DFT results

crystal  symmetry  system  theory  remark  result
Pt2Ni2Co3  No. 12  -  r²SCAN + spin-orbit coupling  -  magnetocrystalline anisotropy constant 3.36 MJ/m³; magnetic anisotropy ΔE 0.36 meV per magnetic atom; anisotropy field Ba 7.7 T; magnetic hardness parameter √(K/(μ₀M_s²)) 1.87; theoretical limit of the magnetic energy product (BH)_max 241 kJ/m³; spin contribution to the magnetization 1.10 T
La2SnS5  Pbam  -  DFT-r2SCAN  -  modulus of rigidity (G) 37.7 GPa; E-modulus 97.4 GPa; Poisson coefficient 0.29; crystal density 5.07 g/cm^3; bulk modulus 76.8 GPa; AU 0.41
InLaSe2  No. 166  -  r²SCAN+rVV10  -  energy above the ground-state hull 106 meV/atom; E_coh 4.60 eV/atom; crystal density 5.47 g/cm^3
AlAu5Sr  No. 119  -  DFT-r2SCAN  -  σ_abs/V for a small spherical nanoparticle in water at λ = 400–700 nm 22 μm²/μm³; σ_abs/V for a small spherical nanoparticle in water at λ = 700–1350 nm 4.4 μm²/μm³
InZn2AgS4  No. 121  -  DFT-r2SCAN  without LO-TO splitting  ω_max(Γ) 334 1/cm
Nb6MnFe  I4/mmm  -  DFT-r2SCAN  -  shortest Nb–Fe distance 2.75 Å; shortest Nb–Mn distance 2.75 Å; dNN(Nb–Nb) 2.80 Å
PtAgC  P-3  -  DFT-r2SCAN  -  magnetic moment per atom 0.00 μ_B/atom
ordered KSe0.5S0.5  No. 186  -  r²SCAN+D3(BJ)-ATM  -  lowest optical-branch frequency at the BZ center (negative for an imaginary mode) 49.32 1/cm; mean clamped-ion dielectric constant 3.444; polarization-averaged long-wavelength refractive index 1.856
BaCu2GeS4  P3121  Cu on Ge's site  r²SCAN with HSE06 band edges  -  charge-state transition level (2-/3-) referenced to the VBM 2.27 eV; charge-state transition level (2-/3-) under the CBM 0.12 eV
Ta2AgGa5  P4/mmm  -  SevenNet-0 (machine-learned potential)  -  lowest optical-branch frequency at the BZ center (negative for an imaginary mode) -38.86 1/cm
Na2(OH)F  P21/m  -  r²SCAN+rVV10  -  calculated bandgap 4.39 eV
WKCl6  No. 15  -  r²SCAN+U+rVV10  -  shortest W–Cl distance 2.32 Å; shortest K–Cl distance 3.37 Å
C8H24N7Ta  No. 12  -  r²SCAN+rVV10  -  shortest C–H distance 1.09 Å; dNN(N–N) 1.17 Å; shortest C–N distance 1.44 Å; shortest Ta–N distance 1.99 Å
AlAgTe2  No. 31  -  r²SCAN+rVV10 and r²SCAN  -  maximum TSM electromechanical coupling k² 0.7 %; max. e31,f (clamped film) 0.11 C/m2; maximum energy harvesting figure of merit 0.14 GPa
TaMnMg2O6  No. 1  -  r²SCAN+U  -  density of states effective mass for electrons 1.3 m_0; effective DOS Nc (T = 300 K) 3.8e+19 cm⁻³; energy separation to the next conduction band of the same spin 2.75 eV; energy separation to the opposite-spin conduction band minimum 1.88 eV; hole effective mass 2.0 m_0; m*_DOS,h 1.5 m_0
Pd6TaTe  No. 123  -  DFT-r2SCAN  -  reflectance at 450 nm 52 %; reflectance at 550 nm 58 %; reflectance at 633 nm 56 %; reflectance at 650 nm 56 %